Simulation summary

aluminium phosphide [P-6m2, no. 187] by GGA-PBEsol => conventional cell volume (Z = 1) 32.87 Å³
HfV4Mo [Cmmm, no. 65] by r2SCAN+rVV10 => conventional cell volume (12 atoms) 179.2 Å³, volume per atom 14.93 Å³
Ga5Al2P3Sb4 [R3m] by HSE12s+SOC => conventional cell volume (hexagonal axes) 1055 Å³, number of formula units Z 3
La4BiO4I [P4/mmm] by HSE06 hybrid DFT => conventional cell volume (Z = 1) 234.9 Å³
Hf3O [P6322] by r2SCAN meta-GGA => conventional cell volume (8 atoms) 137.0 Å³, volume per atom 17.12 Å³
CuSn2 [I4/mcm] by MS1 => conventional cell volume (Z = 4) 243.5 Å³
AgInSe2 [R-3m] by rMS-RPBEl => conventional cell volume (hexagonal axes, 12 atoms) 273.0 Å³, volume per atom 22.75 Å³
Ba2Ca2MgSi2N6 [C2/c, no. 15] by r2SCAN meta-GGA => conventional cell volume 796.6 Å³, number of atoms in the cell 52
Zn3Pb5S8 [Pm, no. 6] by GGA-PBEsol => conventional cell volume 413.7 Å³, number of atoms in the cell 16
MgPd2Zn2 [C2/m] by r2SCAN meta-GGA => conventional cell volume 147.4 Å³, number of atoms in the cell 10
TlCl [Cmmm] by r2SCAN+rVV10 => conventional cell volume (12 atoms) 361.9 Å³
marcasite-type osmium diphosphide by r2SCAN meta-GGA => conventional cell volume (6 atoms) 88.68 Å³, volume per atom 14.78 Å³
BaAsO3 [Fm-3m] by HSE06 hybrid DFT => conventional cell volume (Z = 8) 516.9 Å³
SnZr2CGe2 [I-4m2, no. 119] by GGA-PBEsol => conventional cell volume (12 atoms) 278.9 Å³
BaEu3F4Cl4 [P4mm, no. 99] by PBE+U => conventional cell volume 255.6 Å³, number of atoms in the cell 12
TaNbO2Br4I2 [Cm] by rVV10 => conventional cell volume 559.4 Å³, number of formula units Z 2, volume per atom 27.97 Å³